Computed values

According to DFT-r2SCAN, IrWO6 in P21/c (at 600 K) (remark: metallic, and in good metals electrons carry most of the heat; the lattice part leaves out scattering by electrons, so may be too high) has a lattice contribution to the thermal conductivity along a within one grain of size 100 nm of 5.7 W/mK, a grain-interior phonon thermal conductivity parallel to b at 100 nm grain size of 5.9 W/mK and a κL along c in a single 100 nm grain of 6.3 W/mK.

At the DFT-r2SCAN level, CaAl2O4-II (at 600 kelvin) shows a third-order force as a percentage of the second-order force for classical thermal displacements of 21, a Γ_4ph as a percentage of Γ_total for heat-carrying phonons of 19 and a tunnelling contribution as a percentage of thermal conductivity of 57.

At the DFT-r2SCAN level, Hf2Zr3Rh in Cmmm shows an elastic constant C44 of 62.7 GPa, an elastic constant C55 of 45.5 GPa and an elastic constant C66 of 39.4 GPa.

At the DFT-r2SCAN level, CuPdSe2 in C2/m shows a shear modulus of elasticity of 23 GPa and a Young modulus of 62 GPa.

At the DFT-HSE06 level, CdSiAsP in I212121 (remark: doubtful: it includes the strain energy of another functional's geometry) shows an E_form of -0.24 eV atom⁻¹.

At the the study of adsorption in HSE06+D4 (starting from r²SCAN's structures) level, Nb16CuGe4C8Se8(0001) in R3m shows an adsorption energy of oxygen from HSE06 with the D4 dispersion correction of 2.70 eV.

According to DFT-r2SCAN, La2Fe2B2C in C2/m has a bulk elastic modulus of 95 GPa.

At the DFT-r2SCAN level, a neutral titanium-site vacancy (V_Ti) (site 1 of 2) in Ti2IrO5 in C2/m (48-atom supercell) shows an average displacement of first-nearest-neighbor atoms away from the defect site of 0.238 Å and a largest host-atom relaxation distance of 0.492 Å.

According to r²SCAN + spin-orbit coupling, free holes in PbTaF7 in P21/m has a Seebeck coefficient S at T = 900 K and doping concentration 1e+18 cm⁻³ of 769 μV K⁻¹, a Seebeck coefficient S at T = 900 K and doping concentration 1e+19 cm⁻³ of 571 μV K⁻¹, a Seebeck coefficient S at T = 900 K and doping concentration 1e+20 cm⁻³ of 373 μV K⁻¹ and a Seebeck coefficient S at T = 900 K and doping concentration 1e+21 cm⁻³ of 176 μV K⁻¹.

At the r²SCAN + spin-orbit coupling level, BaSb in P-62m (remark: The undoped crystal's own electrons and holes change the coefficient by 10 μV/K or more up to 10¹⁹ per cm³ at 600 K and up to 10²⁰ at 900 K, and the second set's often at heavier doping and lower temperature too. Those values, of which some even have their sign reversed, hang on the gap, and on giving electrons and holes the same relaxation time. r2SCAN usually makes a gap too narrow. HSE06 gives these bands a gap of 0.50 eV) shows a number density of carriers of each sign without doping at 300 K of 4.5e+16 cm⁻³, a number density of carriers of each sign without doping at 600 K of 2.5e+18 cm⁻³ and a number density of carriers of each sign without doping at 900 K of 1.4e+19 cm⁻³.

According to r²SCAN+rVV10 and r²SCAN, AgBO2 in C2/c has a Fröhlich α (electrons) of 2.23, a polaron binding energy E_pol (electron) of 112 meV, a polaron effective mass m*p (electron) of 1.1 mₑ, a valence-band Fröhlich constant of 3.59, an E_bind of the hole polaron of 185 meV and a polaron-renormalized hole effective mass of 4.6 mₑ.

According to r²SCAN+rVV10, amorphous Si0.38Ba0.28Pb0.22Te0.12O1.5 (remark: a learned potential made the glass; this method failed its lab check; its conductivities tend to be low) has a kAF (T = 600 K) of 0.417 W/mK.